First-principles data

ordered Ta0.0625Nb0.9375 (space group Cmmm, orthorhombic), neutral antisite Ta on the Nb sublattice (Ta_Nb) (site 2 of 7), Nb-rich limit, 32-atom supercell | MACE-MPA-0 (machine-learned potential) (remark: doubtful: it relaxed to a cell whose proportions differ from the given one's by over 8%) | defect formation energy 0.1 eV
NbSi3C4 (space group Pm), neutral C-on-Si antisite (site 1 of 6), 32-atom cell, from the pure elements | r2SCAN | defect formation energy 4.9 eV
AuRh3Y4 (space group P4/mmm, tetragonal), neutral vacancy on the Y sublattice (V_Y) (8-fold site), vs. pure elements, 32 atoms/cell | r2SCAN | defect formation energy 3.5 eV
ordered Sn0.125Ge0.625Si0.25 (space group Pm, monoclinic), neutral vacancy on the Si sublattice (V_Si) (site 2 of 2), vs. pure elements, 32 atoms/cell | TPSS (remark: doubtful: it includes the strain energy of another functional's geometry) | defect formation energy 1.1 eV
S6TeZn7 (space group R3m, rhombohedral), neutral vacancy on the S sublattice (V_S) (site 6 of 6), vs. pure elements, 42 atoms/cell | PET-OMat-S+D3(BJ) (machine-learned potential) | defect formation energy 3.5 eV
MgSnS2 (space group Pnma), neutral S vacancy, S-rich | HSE06+D3 | defect formation energy 3.4 eV
Mg4RhPd2Au (space group R-3m), neutral Au vacancy, 32-atom cell, from the pure elements | PET-MAD-S 1.6 (machine-learned potential) | defect formation energy 1.3 eV
ordered Ga2Se1.5Te1.5 (space group Cm, monoclinic), neutral antisite Ga on the Te sublattice (Ga_Te) (site 2 of 3), vs. pure elements, 30 atoms/cell | HSE06 (remark: doubtful: it includes the strain energy of another functional's geometry) | defect formation energy 2.1 eV
FeCo3Ni3 (space group P63/m), neutral Co vacancy, 28-atom cell, from the pure elements | r2SCAN | defect formation energy 2.0 eV
Ni3Sb2Sn2 (space group P1, triclinic), neutral antisite Sb on the Sn sublattice (Sb_Sn) (6-fold site), vs. pure elements, 35 atoms/cell | HSE06 (remark: doubtful: it includes the strain energy of another functional's geometry) | defect formation energy 0.2 eV
ordered In0.25Al0.75N (space group Amm2, orthorhombic), neutral vacancy on the Al sublattice (V_Al) (site 2 of 2), vs. pure elements, 32 atoms/cell | AM05 (remark: doubtful: it includes the strain energy of another functional's geometry) | defect formation energy 8.8 eV
AlFe4Si3 (space group P4/mmm, tetragonal), neutral vacancy on the Si sublattice (V_Si) (site 2 of 3), vs. pure elements, 32 atoms/cell | r2SCAN | defect formation energy 4.2 eV
Ca2Ga3Pd4Sn (space group P-4m2, tetragonal), neutral antisite Sn on the Pd sublattice (Sn_Pd) (site 2 of 3), vs. pure elements, 30 atoms/cell | PBEsol | defect formation energy 1.1 eV
As3La8PtTe4 (space group R-3m, rhombohedral), neutral vacancy on the Te sublattice (V_Te) (site 2 of 2), vs. pure elements, 32 atoms/cell | HSE06 (remark: doubtful: it includes the strain energy of another functional's geometry) | defect formation energy 4.2 eV
La4Pt (space group I4/m), neutral Pt vacancy, 25-atom cell, Pt-rich | HSE06 (remark: doubtful: it includes the strain energy of another functional's geometry) | defect formation energy 2.7 eV